Simulation summary

Within r²SCAN with spin–orbit coupling, electrons in GeSiS3 (P21/c) is found to have a Seebeck coefficient at 600 K (doping 1e+18 per cm³) of -526 μV/K, a Seebeck coefficient at 600 K (doping 1e+19 per cm³) of -330 μV/K and a Seebeck coefficient at 600 K (doping 1e+20 per cm³) of -153 μV/K. Within r2SCAN, ZrHfMg₃ (P6₃mc) is found to have a reflectance (450 nm) of 62 %, a reflectance (550 nm) of 65 %, a reflectance (633 nm) of 66 % and a reflectance (650 nm) of 67 %. Within HSE06, GaOBr (Pca2₁) is found to have a calculated band gap of 3.30 eV. Within r2SCAN, Ag₃Ca₂Ge₂ (C2/m) is found to have an interband ε2 (0.5 eV) of 42, an interband ε2 (0.75 eV) of 34, an interband ε2 (1 eV) of 35, an interband ε2 (1.25 eV) of 24, an interband ε2 (1.5 eV) of 23 and an interband ε2 (2 eV) of 16.